Task: estimate the r2SCAN result for La2ScRh3Sb4 (P-4m2).
Answer: La 5d orbital occupancy per atom 2.1, occupied La 5d band center relative to the Fermi level -2.49 eV, La 4f orbital occupancy per atom 0.2, occupied La 4f band center relative to the Fermi level -1.58 eV, Sc 3d orbital occupancy per atom 1.8 and occupied Sc 3d band center relative to the Fermi level -1.89 eV

Q: What does r2SCAN give for K2Na2Eu4Ta2O13 (C2/c)?
A: The K 3p orbital occupancy per atom is 6.0, the occupied K 3p band center relative to the valence band maximum is -13.09 eV, the Eu 5d orbital occupancy per atom is 1.2, the occupied Eu 5d band center relative to the valence band maximum is -2.87 eV, the Eu 4f orbital occupancy per atom is 6.2 and the occupied Eu 4f band center relative to the valence band maximum is -0.96 eV.